First-principles data

[r²SCAN+rVV10 and r²SCAN] MgZnSn2As4 in I-4: electron Frohlich coupling = 0.071, electron polaron binding = 2.1 meV, electron polaron mass = 0.055 m_e, hole Frohlich coupling = 0.184, hole polaron binding = 5.6 meV, mean longitudinal polar phonon = 30 meV
[DFT (r2SCAN)] CaAg2GeS4 in I222: electron Frohlich coupling = 1.21, electron polaron binding = 29 meV, electron polaron mass = 0.34 m_e, hole Frohlich coupling = 1.53, hole polaron binding = 37 meV, hole polaron mass = 0.57 m_e
[DFT (r2SCAN)] chalcopyrite CuBSe2: electron Frohlich coupling = 0.140, electron polaron binding = 6.9 meV, electron polaron mass = 0.44 m_e, hole Frohlich coupling = 0.147, hole polaron binding = 7.1 meV, hole polaron mass = 0.46 m_e
[r²SCAN+rVV10 and r²SCAN] Pd2GeO6 in C2/m: electron Frohlich coupling = 0.775, electron polaron binding = 54 meV, electron polaron mass = 1.2 m_e, hole Frohlich coupling = 1.30, hole polaron binding = 91 meV, hole polaron mass = 3.5 m_e
[DFT (r2SCAN)] YInTeO6 in P312: electron Frohlich coupling = 1.82, electron polaron binding = 121 meV, electron polaron mass = 0.60 m_e, hole Frohlich coupling = 6.20, mean longitudinal polar phonon = 65 meV
[DFT (r2SCAN)] magnesium sulfide (MgS) in R3m: electron Frohlich coupling = 0.906, electron polaron binding = 49 meV, electron polaron mass = 0.33 m_e, hole Frohlich coupling = 2.10, hole polaron binding = 116 meV, hole polaron mass = 2.4 m_e
[r²SCAN+rVV10 and r²SCAN] CdC5ONH5Cl2 in C2/c: electron Frohlich coupling = 8.73, hole Frohlich coupling = 7.04, mean longitudinal polar phonon = 27 meV
[r²SCAN+rVV10 and r²SCAN] Rb2AgI3 in Pnma: electron Frohlich coupling = 2.22, electron polaron binding = 30 meV, electron polaron mass = 0.50 m_e, hole Frohlich coupling = 7.72, mean longitudinal polar phonon = 13 meV
[DFT (r2SCAN)] gallium arsenate (GaAsO4) in C2221: electron Frohlich coupling = 1.81, electron polaron binding = 119 meV, electron polaron mass = 0.65 m_e, hole Frohlich coupling = 5.25, hole polaron binding = 365 meV, hole polaron mass = 19 m_e
[DFT (r2SCAN)] Ca3Ga2N4 in C2/m: electron Frohlich coupling = 0.922, electron polaron binding = 62 meV, electron polaron mass = 0.36 m_e, hole Frohlich coupling = 1.80, hole polaron binding = 123 meV, hole polaron mass = 1.8 m_e
[DFT (r2SCAN)] BaNd2ZnO5 in I4/mcm: electron Frohlich coupling = 2.58, electron polaron binding = 151 meV, electron polaron mass = 1.3 m_e, hole Frohlich coupling = 3.33, hole polaron binding = 198 meV, hole polaron mass = 3.1 m_e
[DFT (r2SCAN)] Ba4Zr3O10 in I4/mmm: electron Frohlich coupling = 2.59, electron polaron binding = 176 meV, electron polaron mass = 1.3 m_e, mean longitudinal polar phonon = 66 meV